{"formula": "Nb2Mo2CN3", "sg": "P2/m", "xc": "DFT (r2SCAN)", "conventional cell volume (8 atoms) [Å³]": 82.95}
{"formula": "FeTaP2", "sg": "Pnma", "xc": "DFT-PBE", "conventional cell volume [Å³]": 219.0, "number of atoms in the cell": 16}
{"formula": "Mg2TeSe", "sg": "I-42d", "xc": "HSE06+D3", "cell volume (16 atoms) [Å³]": 454.7}
{"formula": "SnSi2O6", "sg": "C222", "xc": "DFT (r2SCAN)", "unit cell volume [Å³]": 291.0, "number of atoms in the cell": 18}